Computed values

compound  space group  system  method  remark  top optical phonon [cm-1]
InNiF₆  R3̄  +3% uniaxial strain along [0001]  r2SCAN  without LO-TO splitting  591